Calculated properties

V12Al3Sn intermetallic in Pmmm
functional: r²SCAN
ΔE_hull: 86 meV/atom
E_coh: 4.54 eV per atom
total density of states (TDOS) at E_F: 1.04 per eV per atom
γ_band: 39.2 mJ/(mol K²)
D_calc: 5.89 g cm⁻³
formation energy with SOC: -0.160 eV per atom

Sc6Cu2Al intermetallic in Immm
functional: r²SCAN
ΔE_hull: 31 meV/atom
E_coh: 4.18 eV per atom
total density of states (TDOS) at E_F: 0.80 per eV per atom
γ_band: 16.92 mJ/(mol K²)
D_calc: 3.81 g cm⁻³

As7In8Sb in F-43m
functional: r2SCAN+rVV10
ΔE_hull: 12 meV/atom
E_coh: 3.17 eV per atom
total density of states (TDOS) at E_F: 0.002 per eV per atom
γ_band: 0.06 mJ/(mol K²)
D_calc: 5.62 g cm⁻³
formation energy with SOC: -0.330 eV per atom

calcium hafnium iridium germanide (Ca2HfIr4Ge3) in P-4m2
functional: r²SCAN
ΔE_hull: 22 meV/atom
E_coh: 5.85 eV per atom
total density of states (TDOS) at E_F: 0.43 per eV per atom
γ_band: 10.0 mJ/(mol K²)
D_calc: 11.07 g cm⁻³
formation energy with SOC: -0.767 eV per atom

palladium bismuth antimonide (Pd8Bi2Sb) in Immm
functional: r²SCAN
ΔE_hull: 37 meV/atom
E_coh: 3.91 eV per atom
total density of states (TDOS) at E_F: 0.42 per eV per atom
γ_band: 10.8 mJ/(mol K²)
D_calc: 11.77 g cm⁻³
formation energy with SOC: -0.245 eV per atom

AuGe2P4Si in Fmm2
functional: r²SCAN
ΔE_hull: 97 meV/atom
E_coh: 3.71 eV per atom
total density of states (TDOS) at E_F: 0.18 per eV per atom
γ_band: 3.36 mJ/(mol K²)
D_calc: 5.10 g cm⁻³
formation energy with SOC: -0.042 eV per atom

zirconium titanium antimonide (ZrTi3Sb2) in Pmc21
functional: r²SCAN
ΔE_hull: 109 meV/atom
E_coh: 4.67 eV per atom
total density of states (TDOS) at E_F: 0.49 per eV per atom
γ_band: 6.90 mJ/(mol K²)
D_calc: 6.80 g cm⁻³
formation energy with SOC: -0.530 eV per atom

Zr2AuZn intermetallic in P4/mmm
functional: r²SCAN
ΔE_hull: 67 meV/atom
E_coh: 4.46 eV per atom
total density of states (TDOS) at E_F: 0.88 per eV per atom
γ_band: 8.28 mJ/(mol K²)
D_calc: 9.74 g cm⁻³
formation energy with SOC: -0.410 eV per atom

LaAg2Zn in Cmcm
functional: r²SCAN
ΔE_hull: 40 meV/atom
E_coh: 3.05 eV per atom
total density of states (TDOS) at E_F: 0.68 per eV per atom
γ_band: 6.36 mJ/(mol K²)
D_calc: 7.77 g cm⁻³

K2NbO12Te3 in R-3m
functional: r²SCAN
ΔE_hull: 25 meV/atom
E_coh: 4.35 eV per atom
total density of states (TDOS) at E_F: 0.17 per eV per atom
γ_band: 7.2 mJ/(mol K²)
D_calc: 4.54 g cm⁻³
formation energy with SOC: -1.614 eV per atom

lanthanum rhodium germanide (LaRhGe2) in Cmcm
functional: r²SCAN
ΔE_hull: 0.0 meV/atom
E_coh: 5.21 eV per atom
total density of states (TDOS) at E_F: 0.44 per eV per atom
γ_band: 4.16 mJ/(mol K²)
D_calc: 7.77 g cm⁻³

ZrIn2 intermetallic in Pnma
functional: r²SCAN
ΔE_hull: 11 meV/atom
E_coh: 3.89 eV per atom
total density of states (TDOS) at E_F: 0.35 per eV per atom
γ_band: 2.46 mJ/(mol K²)
D_calc: 7.94 g cm⁻³